r2SCAN+rVV10 predicts that PtAlTe4 [C2/m] has a platinum 5d occupation number per atom of 8.9, a centroid of the occupied Pt 5d PDOS (E_F = 0) of -3.99 eV, an aluminum 3p occupation number per atom of 2.0, a tellurium 5s occupation number per atom of 1.8, a centroid of the occupied Te 5s PDOS (E_F = 0) of -11.27 eV and a tellurium 5p occupation number per atom of 4.2. r2SCAN+U predicts that Sr2NpTiO6 [C2/m] has an oxygen 2p occupation number per atom of 5.0 and a centroid of the occupied O 2p PDOS (E_VBM = 0) of -3.31 eV. r2SCAN gives ordered Ba0.5Sr0.5Zn2 [Imm2] a barium 5p occupation number per atom of 6.0, a centroid of the occupied Ba 5p PDOS (E_F = 0) of -13.85 eV, a zinc 3d occupation number per atom of 10 and a centroid of the occupied Zn 3d PDOS (E_F = 0) of -7.29 eV. r2SCAN predicts that half-Heusler HfIrAs has an arsenic 4p occupation number per atom of 3.7 and a centroid of the occupied As 4p PDOS (E_F = 0) of -4.07 eV. r2SCAN gives Zr3Zn4Sn2 [C2/m] a tin 5p occupation number per atom of 3.4 and a centroid of the occupied Sn 5p PDOS (E_F = 0) of -3.36 eV. r2SCAN predicts that Zr6IrGe2 [P-62m] has a germanium 4p occupation number per atom of 3.1 and a centroid of the occupied Ge 4p PDOS (E_F = 0) of -2.58 eV. r2SCAN predicts that Co2CrGe [Fm-3m] has a cobalt 3d occupation number per atom of 7.9, a centroid of the occupied Co 3d PDOS (E_F = 0) of -2.08 eV, a chromium 3d occupation number per atom of 5.2, a centroid of the occupied Cr 3d PDOS (E_F = 0) of -1.94 eV, a germanium 4s occupation number per atom of 1.4 and a centroid of the occupied Ge 4s PDOS (E_F = 0) of -10.05 eV. r2SCAN gives Ti2MnFe3 [R-3m] a titanium 3d occupation number per atom of 2.9, a centroid of the occupied Ti 3d PDOS (E_F = 0) of -1.94 eV, a manganese 3d occupation number per atom of 5.8, a centroid of the occupied Mn 3d PDOS (E_F = 0) of -2.20 eV, an iron 3d occupation number per atom of 6.8 and a centroid of the occupied Fe 3d PDOS (E_F = 0) of -2.52 eV. r2SCAN predicts that K4Rh3IrO8 [R-3m] has an oxygen 2p occupation number per atom of 4.9 and a centroid of the occupied O 2p PDOS (E_VBM = 0) of -4.43 eV. r2SCAN gives TaVMoFe [F-43m] a tantalum 5d occupation number per atom of 4.0, a centroid of the occupied Ta 5d PDOS (E_F = 0) of -2.60 eV, a vanadium 3d occupation number per atom of 3.8, a centroid of the occupied V 3d PDOS (E_F = 0) of -2.02 eV, a molybdenum 4d occupation number per atom of 5.5 and a centroid of the occupied Mo 4d PDOS (E_F = 0) of -2.43 eV. r2SCAN predicts that Sc2Ni3IrSi4 [P-4m2] has a silicon 3p occupation number per atom of 3.1 and a centroid of the occupied Si 3p PDOS (E_F = 0) of -4.26 eV. r2SCAN gives MgInCrS4 [Imma] an indium 5s occupation number per atom of 0.9, a centroid of the occupied In 5s PDOS (E_VBM = 0) of -6.13 eV, an indium 5p occupation number per atom of 1.6, a chromium 3d occupation number per atom of 4.6, a centroid of the occupied Cr 3d PDOS (E_VBM = 0) of -1.87 eV and a sulfur 3p occupation number per atom of 4.9.